Formula & Space group & Method & Result \\
\hline
C26H24N6O4 & P-1 & r2SCAN+rVV10 & density of states effective mass for electrons 8.8 mₑ; electron effective density of states (Nc) at room temperature 6.5e+20 cm⁻³; E_CB2 − E_CB1 0.09 eV; effective mass (holes) 21 mₑ; DOS effective mass m*_DOS (holes) 15 mₑ; N_V (300 K) 1.5e+21 cm⁻³ \\
C18H13N5 & P-1 & r2SCAN+rVV10 & density of states effective mass for electrons 7.1 mₑ; electron effective density of states (Nc) at room temperature 4.7e+20 cm⁻³; E_CB2 − E_CB1 0.02 eV; effective mass (holes) 17 mₑ; DOS effective mass m*_DOS (holes) 11 mₑ; N_V (300 K) 9.5e+20 cm⁻³ \\
Ba2ZnSi2O7 & C2/c & DFT-r2SCAN & density of states effective mass for electrons 0.43 mₑ; electron effective density of states (Nc) at room temperature 7.1e+18 cm⁻³; E_CB2 − E_CB1 0.91 eV; effective mass (holes) 3.3 mₑ; DOS effective mass m*_DOS (holes) 4.2 mₑ; N_V (300 K) 2.2e+20 cm⁻³ \\
KAlGe3O8 & Cm & DFT-r2SCAN & density of states effective mass for electrons 0.37 mₑ; electron effective density of states (Nc) at room temperature 5.7e+18 cm⁻³; E_CB2 − E_CB1 1.99 eV; effective mass (holes) 2.4 mₑ; DOS effective mass m*_DOS (holes) 2.3 mₑ; N_V (300 K) 9e+19 cm⁻³ \\
C3H11ClNOP & P-1 & r2SCAN+rVV10 & density of states effective mass for electrons 0.69 mₑ; electron effective density of states (Nc) at room temperature 1.4e+19 cm⁻³; E_CB2 − E_CB1 1.14 eV; effective mass (holes) 18 mₑ; DOS effective mass m*_DOS (holes) 20 mₑ; N_V (300 K) 2.3e+21 cm⁻³ \\
Sr2LaSbO6 & Fm-3m & DFT-r2SCAN & density of states effective mass for electrons 0.38 mₑ; electron effective density of states (Nc) at room temperature 6e+18 cm⁻³; E_CB2 − E_CB1 0.94 eV; effective mass (holes) 2.3 mₑ; DOS effective mass m*_DOS (holes) 7.2 mₑ; N_V (300 K) 4.8e+20 cm⁻³ \\
Cs2Rb2ZnBi2 & R-3m & r2SCAN+rVV10 & density of states effective mass for electrons 0.24 mₑ; electron effective density of states (Nc) at room temperature 3e+18 cm⁻³; E_CB2 − E_CB1 1.40 eV; effective mass (holes) 1.5 mₑ; DOS effective mass m*_DOS (holes) 3.4 mₑ; N_V (300 K) 1.6e+20 cm⁻³ \\
Tl3Fe2PaO6 & P-3m1 & r2SCAN+U & density of states effective mass for electrons 1.7 mₑ; electron effective density of states (Nc) at room temperature 5.7e+19 cm⁻³; CB1–CB2 separation within the CBM spin channel 0.18 eV; effective mass (holes) 10 mₑ; DOS effective mass m*_DOS (holes) 10 mₑ; N_V (300 K) 8.5e+20 cm⁻³ \\
CsTlPbS2 & C2/m & r2SCAN+rVV10 & density of states effective mass for electrons 0.73 mₑ; electron effective density of states (Nc) at room temperature 1.6e+19 cm⁻³; E_CB2 − E_CB1 0.14 eV; effective mass (holes) 1.4 mₑ; DOS effective mass m*_DOS (holes) 5.1 mₑ; N_V (300 K) 2.9e+20 cm⁻³ \\
Sr2GaSbTe5 & Cmc21 & r2SCAN+rVV10 & density of states effective mass for electrons 0.21 mₑ; electron effective density of states (Nc) at room temperature 2.4e+18 cm⁻³; E_CB2 − E_CB1 0.59 eV; effective mass (holes) 0.40 mₑ; DOS effective mass m*_DOS (holes) 0.72 mₑ; N_V (300 K) 1.5e+19 cm⁻³ \\
Ra2NbF8 & Cm & DFT-r2SCAN & density of states effective mass for electrons 17 mₑ; electron effective density of states (Nc) at room temperature 1.7e+21 cm⁻³; CB1–CB2 separation within the CBM spin channel 0.44 eV; DOS effective mass m*_DOS (holes) 24 mₑ; N_V (300 K) 2.9e+21 cm⁻³ \\
CsTm(SeO3)Cl2 & P2_1/c & DFT-r2SCAN & density of states effective mass for electrons 7.6 mₑ; electron effective density of states (Nc) at room temperature 5.3e+20 cm⁻³; E_CB2 − E_CB1 0.00 eV \\